We ran optB88-vdW on ScGaN2 in R-3m, #166 and found that its unit cell volume (hexagonal axes) is 128.4 Å³ and its number of formula units Z is 3.
We ran r2SCAN meta-GGA on Mg2Pt2Ge in C2/c, #15 and found that its unit cell volume is 349.0 Å³, its number of atoms in the cell is 20 and its volume per atom is 17.45 Å³.
We ran r2SCAN+rVV10 on CsYZnSe3 in Cmcm, #63 and found that its unit cell volume is 710.9 Å³ and its number of atoms in the cell is 24.
When CsRbPbCl6 in F-43m, #216 is calculated with SevenNet-0 (machine-learned potential), the unit cell volume (36 atoms) is 1228 Å³.
We ran rigid-ion Morse (force field) on anatase-type SnO2 in I41/amd and found that its unit cell volume is 158.7 Å³ and its number of atoms in the cell is 12.
When TaV3Nb2N6 in P-6, #174 is calculated with PET-OMat-S (machine-learned potential), the unit cell volume is 127.9 Å³, the number of formula units Z is 1 and the volume per atom is 10.66 Å³.
When Pt in Fm-3m is calculated with GGA-PBEsol, the unit cell volume is 60.08 Å³ and the number of atoms in the cell is 4.
When kesterite-type MgCu2SnSe4 is calculated with HSE06 hybrid DFT, the unit cell volume is 389.0 Å³, the number of formula units Z is 2 and the volume per atom is 24.31 Å³.
When RbFePdF6 in F-43m is calculated with r2SCAN+U, the unit cell volume (Z = 4) is 555.5 Å³.
We ran GGA-PBEsol on Cr3GeN in P-421m, #113 and found that its unit cell volume (10 atoms) is 108.1 Å³.
We ran r2SCAN+rVV10 on Cd3Zn2Sn in P4/mmm, #123 and found that its unit cell volume (Z = 1) is 119.7 Å³ and its volume per atom is 19.95 Å³.
We ran r2SCAN meta-GGA on Ta2Ru3IrCo2 in Pmm2, #25 and found that its unit cell volume (Z = 1) is 109.9 Å³ and its volume per atom is 13.74 Å³.
When ScZr4Al in Cmmm, #65 is calculated with GGA-PBEsol, the unit cell volume is 253.6 Å³ and the number of formula units Z is 2.
When C12H8AgN5O3 in C2, #5 is calculated with HSE06+D3(BJ), the unit cell volume is 641.1 Å³, the number of atoms in the cell is 58 and the volume per atom is 11.05 Å³.
When ZnCdTe2 in P-4m2, #115 is calculated with PET-MAD-S 1.6 (machine-learned potential), the unit cell volume is 126.8 Å³ and the number of formula units Z is 1.
We ran HSE06 hybrid DFT on Y6CoO12 in R-3, #148 and found that its unit cell volume (hexagonal axes) is 740.7 Å³ and its number of atoms in the cell is 57.
We ran vdW-DF-C09 on ordered YIn0.5Ga0.5O3 in P-3m1, #164 and found that its unit cell volume (10 atoms) is 141.6 Å³.
We ran r2SCAN+rVV10 on Nb3Ru6AlAg2 in Immm, #71 and found that its unit cell volume (Z = 2) is 358.7 Å³.
When NaLaUS4 in Imma, #74 is calculated with r2SCAN+rVV10, the unit cell volume is 813.7 Å³ and the number of atoms in the cell is 28.
We ran mBEEF on CaBi2O4 in C2/m, #12 and found that its unit cell volume (14 atoms) is 251.8 Å³.
We ran PET-OMat-S (machine-learned potential) on SrMnCuP2 in I-4m2, #119 (remark: not the ground state) and found that its unit cell volume (Z = 2) is 183.3 Å³.
We ran r2SCAN+rVV10+SOC on MgIr2Al2 in Pmmn, #59 and found that its unit cell volume (10 atoms) is 159.0 Å³ and its volume per atom is 15.90 Å³.
When ordered GaTe0.5Se0.5 in P-3m1, #164 is calculated with PBE+D3(BJ), the unit cell volume (8 atoms) is 217.9 Å³ and the volume per atom is 27.24 Å³.
When Be2TeSe in I-42d is calculated with HSE06 hybrid DFT, the unit cell volume is 313.0 Å³ and the number of atoms in the cell is 16.